First-principles data

Compound; Space group; Case; Functional; Remark; Substitution energy [eV]
Sr₂Au₄InSn₃ intermetallic; P4̄m2; In-site Mg, 1 in 4; PET-OMat-S (machine-learned potential); -; -0.3
ZnBa₂Si₂O₇; C2/c; O-site Cl (site 4 of 4), 1 in 14; r²SCAN-L; doubtful: it includes the strain energy of another functional's geometry; 4.7